First-principles data

Compound	Symmetry	Method	Result
zinc-blende indium mononitride	-	PBE+D3(BJ)	cell volume (8 atoms) 126.2 Å³
Cr8NbTa3	P3m1, No. 156	r2SCAN	cell volume 164.5 Å³; number of formula units Z 1